{"compound": "Sb(0001)/ThSiO₄(100) contact", "method": "r2SCAN+rVV10 with HSE06 band edges", "remark": "this method failed a lab check: a barrier's change between two metals on one substrate", "electron Schottky barrier [eV]": 2.62, "hole Schottky barrier [eV]": 4.18}
{"compound": "InP(110)/YAs interface", "method": "r2SCAN with HSE06 band edges", "remark": "this method failed a lab check: a barrier's change between two contacts on one III–V crystal; this method failed a lab check: a barrier's change between two nitrides or other such compounds on Si or Ge", "electron Schottky barrier [eV]": 0.43, "hole Schottky barrier [eV]": 0.91}
{"compound": "Ni(111) bonded to HfGeO₄(001) (scheelite type)", "method": "r2SCAN+rVV10 with HSE06 band edges", "electron Schottky barrier [eV]": 2.25}
{"compound": "Pnma PtSi(100) on Pm-3m BaZrO3(100)", "method": "r2SCAN+rVV10 with HSE06 band edges", "remark": "this method failed a lab check: a barrier's change between two metals on one substrate", "electron Schottky barrier [eV]": 1.25, "hole Schottky barrier [eV]": 3.43}
{"compound": "Ta₂Se(001)/SiC(110) (F4̄3m) contact", "method": "r2SCAN+rVV10 with HSE06 band edges", "remark": "this method failed a lab check: a barrier's change between two metals on one substrate", "electron Schottky barrier [eV]": 0.43, "hole Schottky barrier [eV]": 1.80}
{"compound": "S in place of Si at the interface of CoSi2(111) on Si(111), type B", "system": "1.95×10¹⁴ per cm²", "method": "HSE06", "remark": "a lone dopant may differ; an idealized interface; the same calculation in r2SCAN failed its lab check", "ΦBn [eV]": 0.40, "Schottky barrier height to p-type material, φBp [eV]": 0.76}
{"compound": "Co(0001) on Ta2O5(100) (B-type pentoxide structure)", "method": "r2SCAN+rVV10 with HSE06 band edges", "electron Schottky barrier [eV]": 1.00}
{"compound": "Si(110)/Ni₂Si interface, with segregated B", "method": "r2SCAN with HSE06 band edges", "remark": "this method failed its lab check", "electron Schottky barrier [eV]": 0.69, "hole Schottky barrier [eV]": 0.43}
{"compound": "Ge(111)/NbIr interface", "method": "r2SCAN with HSE06 band edges", "remark": "this method failed its lab check", "electron Schottky barrier [eV]": 0.57, "hole Schottky barrier [eV]": 0.09}
{"compound": "W(110) bonded to HfO₂(101) (tetragonal zirconia structure)", "method": "r2SCAN+rVV10 with HSE06 band edges", "electron Schottky barrier [eV]": 2.11}
{"compound": "ZnTe(001)/PtIn₂ interface", "method": "r2SCAN with HSE06 band edges", "remark": "this method failed its lab check", "electron Schottky barrier [eV]": 1.27, "hole Schottky barrier [eV]": 0.69}
{"compound": "Fm-3m Au(100) on I-42d CuBSe2(110)", "method": "r2SCAN+rVV10 with HSE06 band edges", "remark": "this method failed a lab check: a barrier's change between two metals on one substrate", "electron Schottky barrier [eV]": 1.56, "hole Schottky barrier [eV]": 0.785}